Simulation summary

As4 Ba1 Mg5 (I-4m2) | HSEsol | unit cell volume: 487.8 Å³ | number of formula units Z: 2
Al1 F5 Fe1 (Immm) | GGA-PBE | volume of the conventional unit cell (14 atoms): 171.2 Å³ | volume per atom: 12.23 Å³
Hg1 Li1 Mg1 Sb1 (F-43m) | DFT-LDA | unit cell volume: 327.4 Å³ | number of formula units Z: 4
ordered HfIn0.5Ga0.5 (Amm2) | PET-OMat-S (machine-learned potential) | unit cell volume: 163.7 Å³ | number of atoms in the cell: 8 | volume per atom: 20.46 Å³
CdSiP2 (I-42d) | r2SCAN+rVV10 | volume of the unit cell: 336.8 Å³ | number of atoms in the cell: 16 | volume per atom: 21.05 Å³
Al2 N1 P1 (P3m1) | HSEsol | cell volume V (Z = 1): 58.77 Å³
Cd1 O4 Si1 Zn1 (I212121) | GGA-PBEsol | volume of the unit cell (Z = 4): 348.3 Å³
ilmenite-type MgSnO3 (R-3) | GGA-PBE | unit cell volume (hexagonal axes, 30 atoms): 358.8 Å³
fluorite-type CuAl2 (Fm-3m) | GGA-PBEsol | cell volume: 187.8 Å³ | number of formula units Z: 4 | volume per atom: 15.65 Å³
Cu17 Sc2 (P63/mmc) | r²SCAN | unit-cell volume (38 atoms): 489.1 Å³
Ga2 Ni2 Sn1 (P-3m1) | CHGNet 0.3.0 (machine-learned potential) | unit-cell volume: 78.69 Å³ | number of atoms in the cell: 5 | volume per atom: 15.74 Å³
Pb1 S1 Se3 Zn3 (Pmm2) | GGA-PBEsol | volume of the conventional unit cell (Z = 1): 197.7 Å³
β-Ge3N4 | DFT-LDA | unit-cell volume: 169.8 Å³ | number of atoms in the cell: 14
Ce1 Cu1 Zn1 (Imm2) | PET-OMat-S (machine-learned potential) | unit cell volume: 233.2 Å³ | number of formula units Z: 4 | volume per atom: 19.43 Å³
Ga4 Mg4 N1 P3 (I4mm) | r²SCAN | volume of the conventional unit cell (24 atoms): 426.4 Å³
Os1 Re1 Si3 (P-4c2) | r²SCAN | unit-cell volume (Z = 4): 286.6 Å³
B1 Hf2 N1 (Cmcm) | rev-vdW-DF2 | unit cell volume (16 atoms): 196.3 Å³
Ba2 P3 Pa1 (C2/m) | r2SCAN+rVV10 | volume of the unit cell (Z = 4): 712.8 Å³ | volume per atom: 29.70 Å³
Ba1 Hf5 Sn3 (P-6m2) | r²SCAN | conventional cell volume: 238.8 Å³ | number of formula units Z: 1
α-BaZrP2O8 | r²SCAN | conventional cell volume: 359.9 Å³ | number of atoms in the cell: 24
Rb2Mn2(TeO3)3 (R3m) | r2SCAN+U | unit cell volume (hexagonal axes): 841.0 Å³ | number of atoms in the cell: 48
ordered In0.5Ga0.25Al0.25N (P3m1) | PET-MAD-S 1.6+D3(BJ) (machine-learned potential) | cell volume: 104.4 Å³ | number of atoms in the cell: 8
MgNi3O4 (P4/mmm) | r2SCAN+U | conventional cell volume: 73.36 Å³ | number of formula units Z: 1 | volume per atom: 9.170 Å³
Ba2 O5 Y2 (Ima2) | B3LYP+SOC | unit-cell volume (36 atoms): 685.4 Å³
Al1 Cu1 Ti2 (P21/m) | r²SCAN | volume of the conventional unit cell: 121.6 Å³ | number of formula units Z: 2 | volume per atom: 15.19 Å³
Rh5 Sb1 Sc1 (P4/mmm) | GGA-PBEsol | unit cell volume: 112.2 Å³ | number of atoms in the cell: 7
C12 Th1 (Fm-3m) | GGA-PBEsol | volume of the unit cell (Z = 4): 377.6 Å³
B1 In1 Zr3 (Pm-3m) | r²SCAN | cell volume V: 101.0 Å³ | number of formula units Z: 1
orthorhombic CrVO4 (Cmcm) | r2SCAN+U | unit cell volume (Z = 4): 276.2 Å³ | volume per atom: 11.51 Å³
LuScO3 (Pnma) | SevenNet-l3i5 (machine-learned potential) | unit cell volume (20 atoms): 242.1 Å³
Na1 Si2 W1 (C2/m) | r²SCAN | unit cell volume (160 atoms): 2982 Å³ | volume per atom: 18.64 Å³
O4 Si1 Zr1 (I41/amd) | r²SCAN | unit-cell volume (24 atoms): 262.8 Å³ | volume per atom: 10.95 Å³